crystal  symmetry  functional  result
intermetallic NbPd7Pt4  P-1, No. 2  DFT (r2SCAN)  unit cell volume 182.0 Å³; number of formula units Z 1
La2InSi  Amm2  DFT (r2SCAN)  unit cell volume (8 atoms) 236.6 Å³; volume per atom 29.58 Å³